* tetragonal LaTaNbIr2 (space group I-4m2): DFT-r2SCAN mean imaginary part of the interband dielectric function from 800 to 2500 nm 21
* monoclinic K2MoH7 (space group C2/c): DFT-r2SCAN magnetic moment per atom 0.10 μ_B/atom
* Cs2PuI4Cl2 (space group C2/m): r2SCAN+U V_zz(Cs) -1.75 ×10²¹ V/m², cesium electric field gradient (EFG) asymmetry parameter 0.60, magnitude of C_Q(Cs) 0.145 MHz, highest ν_NQR(Cs) 0.030 MHz, V_zz(I) 19.7 ×10²¹ V/m², iodine electric field gradient (EFG) asymmetry parameter 0.33
* Fm-3m ScN(100) on F-43m ErAuSn(100): r2SCAN+rVV10 with HSE06 band edges (remark: 4f levels left out) VBM of ScN relative to ErAuSn -1.34 eV, CBM of ScN relative to ErAuSn -0.44 eV